Calculations on Ir2 Sn2 Zn1 (space group P3̄m1, #164) with r2SCAN+D3(BJ)-ATM yield a cell volume (Z = 1) of 89.65 Å³.
With DFT (PBE), we obtain for Ba1 F6 Sn1 (space group R3̄, #148) a unit cell volume (hexagonal axes, 24 atoms) of 378.0 Å³.